DFT results

| Formula | Symmetry | Theory | Result |
|---|---|---|---|
| tetragonal Ge3 Sr5 | I4/mcm, No. 140 | r²SCAN | visible light transmittance of a film 10 nm thick 25 %; LSPR quality factor −ε′/ε″ (λ = 250 nm) 0.13; reflectance at 250 nm 36 %; ΔR between polarizations at 250 nm 3 points |
| rhombohedral S1 Sb4 Te2 | R3̄m, No. 166 | r²SCAN+rVV10 | visible light transmittance of a film 10 nm thick 9 %; LSPR quality factor −ε′/ε″ (λ = 633 nm) 0.00; reflectance at 633 nm 59 %; ΔR between polarizations at 633 nm 5 points; mean interband contribution to Im ε between 800 and 2500 nm 20.0; average C_abs/V of a small sphere in water (λ = 700–1350 nm) 2.0 μm² per μm³ |